DFT results

Within PBEsol+DMFT, Mn2Fe3Al4 [P-3m1] is found to have an electronic heat capacity coefficient γ of 99.27 mJ/(mol K²).